formula	space group	theory	DOS at EF [per eV per atom]
Ca6MgGa5	Cmmm	r2SCAN	0.47
Zr2IrGa	P21/m	r2SCAN	0.53
Ca2RhPd3Sb4	P-4m2	r2SCAN	0.54
Hf5CuSb3	P63/mcm	r2SCAN	0.42
Y2RhPd	P4/mmm	r2SCAN	0.48
La3Pd2Sn4	C2/m	r2SCAN	0.49
FeCo10B3	Fm-3m	r2SCAN	0.95
Y2MgCu2	Immm	r2SCAN	0.64
Sr2Pt3GaAl4	P-4m2	r2SCAN	0.48
Sc6CBi2	Fm-3m	r2SCAN	0.58
NbPdZn	Cmcm	r2SCAN	0.45
YRh3Ga2	P6/mmm	r2SCAN	0.51